{"compound": "K₃Pr(PO₄)₂", "space_group": "P2₁/m", "method": "r2SCAN meta-GGA", "remark": "has imaginary modes; without LO-TO splitting", "highest phonon wavenumber at q = 0 (without LO–TO splitting) [cm⁻¹]": 1102}
{"compound": "LaUS3", "space_group": "Pnma", "method": "r2SCAN meta-GGA", "E_f [eV atom⁻¹]": -2.2}
{"compound": "RuIn₃", "space_group": "P4₂/mnm", "system": "ε_biax = +2% in the (110) plane, all other strains zero", "method": "DFT (PBEsol)", "lowest q = 0 optical phonon frequency ν_opt (minus sign if imaginary) [cm⁻¹]": 45.17}
{"compound": "Cs₅Hg₁₉", "space_group": "I4/m", "method": "r2SCAN meta-GGA", "plasma frequency ω_p [eV]": 2.21, "Fermi-surface rms average of v_F [×10⁵ m/s]": 4.13, "electrical resistivity times electron MFP [×10⁻¹⁶ Ω m²]": 45.7, "smallest intraband plasma frequency [eV]": 1.56, "Drude plasma energy (maximum over directions) [eV]": 2.47, "product of resistivity and electron mean free path along the most favourable axis [×10⁻¹⁶ Ω m²]": 38.6}
{"compound": "KZn₂(BO₃)Cl₂", "space_group": "R32", "system": "Al on the Zn site", "method": "r2SCAN with HSE06 band edges", "remark": "further charges may be stable", "number of unpaired electrons per defect of charge +1": 0.00, "number of unpaired electrons per defect of charge 0": 1}
{"compound": "CdHgSTe", "space_group": "Pmm2", "system": "+1.6% biaxial strain in the (001) plane, other dimensions held", "method": "DFT (PBEsol)", "lowest q = 0 optical phonon frequency ν_opt (minus sign if imaginary) [cm⁻¹]": 17.10}
{"compound": "GdAg18Rh5F36", "space_group": "C2/m", "method": "r2SCAN meta-GGA", "E_f [eV atom⁻¹]": -1.6}
{"compound": "Sc₃In/AlN(101̄0) Schottky contact", "method": "r2SCAN with HSE06 band edges", "remark": "this method failed its lab check", "barrier height Φ_Bn [eV]": 2.55, "barrier height Φ_Bp [eV]": 3.05}
{"compound": "Sc₂IrPd", "space_group": "P4/mmm", "method": "r2SCAN meta-GGA", "absolute value of eQV_zz/h at the palladium nucleus [MHz]": 18.5, "highest nuclear quadrupole resonance frequency of palladium [MHz]": 5.54}
{"compound": "MgSe2O5", "space_group": "Pbcn", "system": "holes", "method": "r2SCAN with spin–orbit coupling", "thermoelectric power (TEP) at room temperature with doping of 1e+18 per cubic centimetre [μV K⁻¹]": 566, "thermoelectric power (TEP) at room temperature with doping of 1e+19 per cubic centimetre [μV K⁻¹]": 369, "thermoelectric power (TEP) at room temperature with doping of 1e+20 per cubic centimetre [μV K⁻¹]": 182, "thermoelectric power (TEP) at room temperature with doping of 1e+21 per cubic centimetre [μV K⁻¹]": 53}
{"compound": "Cd₂Cu₂PAs", "space_group": "P6̄m2", "method": "DFT-LDA", "D(E) averaged from about 0.2 eV below to about 0.2 eV above E_F [states/eV per atom]": 0.270}
{"compound": "CaScSe2", "space_group": "P4/mmm", "method": "PET-OMAD-S (machine-learned potential)", "remark": "without LO-TO splitting", "highest phonon wavenumber at q = 0 (without LO–TO splitting) [cm⁻¹]": 269}
{"compound": "MnFeF5", "space_group": "C2/c", "method": "r2SCAN+U", "stiffness coefficient c46 [GPa]": 2.0}
{"compound": "monolayer MoS2 on HfN(100)", "method": "r2SCAN+rVV10", "rigid work of separation [J m-2]": 1.505, "vertical separation d_z at the interface [Å]": 2.77, "contact work function [eV]": 2.245, "VL shift on addition of the two-dimensional layer [eV]": 2.328}
{"compound": "orthorhombic SiS2", "space_group": "Ibam", "method": "DFT-LDA", "remark": "doubtful: it relaxed to a cell whose proportions differ from the given one's by over 8%", "lowest q = 0 optical phonon frequency ν_opt (minus sign if imaginary) [cm⁻¹]": 80.69}
{"compound": "Zn₂SbNi₃O₈", "space_group": "R3̄m", "system": "Au on the Zn site, on 1 of 4 sublattice sites", "method": "r2SCAN+rVV10", "remark": "not the ground state", "D(E) averaged from about 0.4 eV below to about 0.4 eV above E_F [states/eV per atom]": 0.260, "DOS spin polarization near E_F [%]": 89.19, "net μ_spin per cell [μB]": 9, "largest atomic spin magnetic moment [μB]": 1.437}